* La5Ag3 (P4/mmm): DFT-r2SCAN resistivity × MFP, worst axis 242 ×10⁻¹⁶ Ω m²